crystal	symmetry	theory	result
ZnRhTeO6	P-31c, no. 163	r2SCAN meta-GGA	rhodium site moment 0.45 Bohr magnetons; oxygen site moment 0.07 Bohr magnetons
TiCoGa	P-62m	r2SCAN meta-GGA	titanium site moment -0.05 Bohr magnetons
CaCu3Mn2Ru2O12	C2/m, no. 12	r²SCAN+U	manganese site moment 3.24 Bohr magnetons; ruthenium site moment -1.25 Bohr magnetons
Co2IrPt3	Cmmm	r2SCAN meta-GGA	iridium site moment 0.66 Bohr magnetons
MnFe3P2	Pmc21	r2SCAN meta-GGA	manganese site moment 3.26 Bohr magnetons
RbZn2NpBr8	R-3, no. 148	r²SCAN+rVV10	neptunium site moment 3.77 Bohr magnetons
Cs3La2CeSe6	C2/m	r²SCAN+rVV10	cerium site moment 1.02 Bohr magnetons
K2InNpCl6	C2/m, no. 12	r²SCAN+U	neptunium site moment 3.70 Bohr magnetons
Ti2Co5AlB2	P4/mbm, no. 127	r2SCAN meta-GGA	titanium site moment -0.08 Bohr magnetons; boron site moment -0.03 Bohr magnetons
SrNiHfS3	P21/m, no. 11	r2SCAN meta-GGA	nickel site moment 0.09 Bohr magnetons
Rh4IrCu	C2/m, no. 12	r2SCAN meta-GGA	iridium site moment 0.14 Bohr magnetons; copper site moment 0.09 Bohr magnetons
Ba5GaAl5	P-6m2	r2SCAN meta-GGA	gallium site moment 0.32 Bohr magnetons
MgRh3In3	R-3m, no. 166	r2SCAN meta-GGA	rhodium site moment 0.16 Bohr magnetons
Ba3YMg4	P4/mmm, no. 123	r2SCAN meta-GGA	yttrium site moment 0.09 Bohr magnetons
Ti2CuGa	P4/mmm, no. 123	r2SCAN meta-GGA	titanium site moment 0.71 Bohr magnetons; copper site moment 0.05 Bohr magnetons
CuMnSnSe4	Imma	r2SCAN meta-GGA	copper site moment -0.09 Bohr magnetons; manganese site moment 4.00 Bohr magnetons
TlUH2Br8	P-1, no. 2	r²SCAN+rVV10	uranium site moment 1.19 Bohr magnetons
Sr4RhBi	C2/c	r2SCAN meta-GGA	rhodium site moment 0.08 Bohr magnetons
FeIr4Zn2Sn	P4/mmm, no. 123	r2SCAN meta-GGA	iron site moment 3.45 Bohr magnetons; iridium site moment 0.27 Bohr magnetons
NaCu2CmF8	I422	r²SCAN+U	copper site moment -0.79 Bohr magnetons; μCm 6.46 Bohr magnetons; fluorine site moment -0.05 Bohr magnetons
Ti12TaSn3	Pmmm, no. 47	r2SCAN meta-GGA	tantalum site moment 0.06 Bohr magnetons
CuUF6	P-1, no. 2	r²SCAN+U	copper site moment -0.70 Bohr magnetons; uranium site moment 1.53 Bohr magnetons
NiPtIrO6	P-31c, no. 163	r²SCAN+U	nickel site moment -1.65 Bohr magnetons; platinum site moment 0.12 Bohr magnetons; iridium site moment 0.94 Bohr magnetons; oxygen site moment 0.18 Bohr magnetons
RbCrGeS3	P21/m, no. 11	r2SCAN meta-GGA	chromium site moment 2.78 Bohr magnetons
UNp2F11	Ibam, no. 72	r²SCAN+U	uranium site moment 1.73 Bohr magnetons; neptunium site moment 2.99 Bohr magnetons
RbK2(CO3)2	R-3m, no. 166	r2SCAN meta-GGA	oxygen site moment 0.11 Bohr magnetons
BaLa2ScO5	Immm, no. 71	r2SCAN meta-GGA	barium site moment 0.08 Bohr magnetons; lanthanum site moment 0.05 Bohr magnetons
In2TiCl5	Cm, no. 8	r²SCAN+U+rVV10	titanium site moment 0.81 Bohr magnetons
Fr2PaF6	P-3m1, no. 164	r2SCAN meta-GGA	protactinium site moment 0.78 Bohr magnetons
K2Li2US4	C2/m, no. 12	r2SCAN meta-GGA	uranium site moment 1.92 Bohr magnetons
Am3SbO3	C2/m, no. 12	r2SCAN meta-GGA	antimony site moment -0.24 Bohr magnetons
ludwigite-type Ni2FeO2(BO3)	-	r²SCAN+U	iron site moment 3.96 Bohr magnetons